First-principles data

r2SCAN+D4 predicts that AlH4Th2 (I4/mcm) has a net magnetic moment of 0.00 μB per formula unit.
r2SCAN+rVV10 gives Rb2Se3 (Cmc21) a net magnetic moment of 0.00 μB per formula unit.
r2SCAN+rVV10 gives CuF6Ir (R-3) a net magnetic moment of 2.0 μB per formula unit.
MN15-L gives FeH6LiNa2 (P-3m1) (remark: another spin order may be lower) a net magnetic moment of 1.0 μB per formula unit.